DFT results

Calculations on trigonal Ga4N3As (P3m1) with GFN1-xTB (tight binding) yield a unit cell volume of 125.2 Å³ and a number of formula units Z of 1.
Calculations on GaSc3Se3Te3 (Pm) with r2SCAN+rVV10 yield a unit cell volume (Z = 1) of 277.8 Å³.
With PBE, we obtain for tetragonal TaSiC2 (P-4m2) a unit cell volume (4 atoms) of 50.04 Å³.
Calculations on tetragonal SrCaSn2O6 (P4/mmm) with PBEsol yield a unit cell volume of 131.4 Å³ and a number of formula units Z of 1.
Calculations on rhombohedral Rb2K2BeAs2 (R-3m) with PBE0 yield a unit cell volume (hexagonal axes) of 773.8 Å³, a number of formula units Z of 3 and a volume per atom of 36.85 Å³.
Calculations on hexagonal Mg2MoN2Br (P-6m2) with revPBE yield a unit cell volume of 87.10 Å³, a number of formula units Z of 1 and a volume per atom of 14.52 Å³.
Calculations on trigonal Ag2ClBr (P3m1) with PET-OMat-S (machine-learned potential) yield a unit cell volume of 354.0 Å³, a number of atoms in the cell of 12 and a volume per atom of 29.50 Å³.
Calculations on orthorhombic GdCoGe3 (Fmm2) with PBEsol yield a unit cell volume (Z = 4) of 345.2 Å³.
With PBEsol, we obtain for tetragonal SrMgSe2 (P4/mmm) a unit cell volume (4 atoms) of 102.9 Å³.
Calculations on tetragonal CaNiO (P42/mmc) with LDA yield a unit cell volume of 81.76 Å³ and a number of formula units Z of 2.
With WC, we obtain for alpha-Ta a unit cell volume of 35.54 Å³ and a number of atoms in the cell of 2.
Calculations on monoclinic Ti4CO (P2/m) with MS0 yield a unit cell volume of 75.81 Å³ and a number of atoms in the cell of 6.
With r2SCAN, we obtain for triclinic Ba2Si(BF4)2F6 (P1) a unit cell volume of 242.2 Å³ and a number of atoms in the cell of 19.
With r2SCAN+rVV10, we obtain for Na2ZnGeS4 (I-4) a unit cell volume (16 atoms) of 355.5 Å³.
With PBEsol, we obtain for Pt2Pd2Co3Ni (C2/m) a unit cell volume (16 atoms) of 204.8 Å³ and a volume per atom of 12.80 Å³.
Calculations on hexagonal HfMn6Sn6 (P6/mmm) with r2SCAN yield a unit cell volume of 242.8 Å³ and a number of formula units Z of 1.
Calculations on W2CoGa (P4/nmm) with r2SCAN yield a unit cell volume (8 atoms) of 115.8 Å³.
Calculations on monoclinic Y2ScCu3O6 (C2/m) with r2SCAN yield a unit cell volume (24 atoms) of 345.7 Å³.
Calculations on monoclinic Ni5Cu6 (C2/m) with MACE-MPA-0 (machine-learned potential) yield a unit cell volume of 252.2 Å³ and a number of atoms in the cell of 22.
With HSE06, we obtain for rhombohedral Ba2Ni (R-3m) a unit cell volume (hexagonal axes, 9 atoms) of 394.0 Å³ and a volume per atom of 43.78 Å³.
Calculations on orthorhombic HfZr2N (Cmc21) with SevenNet-0 (machine-learned potential) yield a unit cell volume of 293.3 Å³, a number of formula units Z of 4 and a volume per atom of 18.33 Å³.
Calculations on RbBaSb (P63/mmc) with optB88-vdW yield a unit cell volume of 238.3 Å³ and a number of formula units Z of 2.
Calculations on antiperovskite Sc3InN with PBE yield a unit cell volume (Z = 1) of 89.30 Å³ and a volume per atom of 17.86 Å³.
With PBEsol, we obtain for Ni7Ge3Si (P-6m2) a unit cell volume of 129.3 Å³ and a number of formula units Z of 1.
With LDA, we obtain for triclinic AlTeAt (P-1) a unit cell volume of 213.1 Å³ and a number of formula units Z of 2.
With r2SCAN+rVV10, we obtain for Cu2InGaO4 (P-3m1) a unit cell volume of 97.15 Å³, a number of formula units Z of 1 and a volume per atom of 12.14 Å³.
With r2SCAN+D4, we obtain for triclinic Li3(NO2)(NO3)2 (P1) a unit cell volume (Z = 1) of 142.9 Å³ and a volume per atom of 10.21 Å³.
Calculations on tetragonal MnMoO4 (I41md) with r2SCAN+U yield a unit cell volume (24 atoms) of 259.4 Å³.
Calculations on Cs2Pa3OsO12 (R-3m) with r2SCAN yield a unit cell volume (hexagonal axes) of 1043 Å³, a number of formula units Z of 3 and a volume per atom of 19.31 Å³.
Calculations on rhombohedral PbAs2Te4 (R-3m) with r2SCAN+rVV10 yield a unit cell volume (hexagonal axes, Z = 3) of 623.9 Å³.
With PBEsol, we obtain for tetragonal YInV2O8 (I-4m2) a unit cell volume of 304.3 Å³ and a number of formula units Z of 2.
Calculations on Pb4ZnS4Se (R3m) with PBEsol yield a unit cell volume (hexagonal axes) of 722.2 Å³ and a number of formula units Z of 3.